First-principles data

Within r2SCAN+rVV10, a-N₃₆C₃₅Si₂₉ (density 2.783 g/cm³) (remark: a learned potential made the glass) is found to have a pressure P of -3.1 GPa.